First-principles data

* MnAlB (C2/m): DFT-r2SCAN shortest distance from Al to its first shell of neighbours 2.165 Å, longest distance from Al to its first shell of neighbours 2.165 Å
* Zr3S5Te (P3m1), +1.5% uniaxial strain along [11-20]: r²SCAN+D3(BJ) mean transverse strain -0.310 %